When WCr<sub>11</sub>O<sub>18</sub> (space group P3, #143) is calculated with r²SCAN+U, the largest atomic magnetic moment is 2.44 Bohr magnetons, the magnetization is 0.00 T and the ferromagnetic stabilization energy relative to the lowest competing magnetic order is -64 meV per magnetic atom.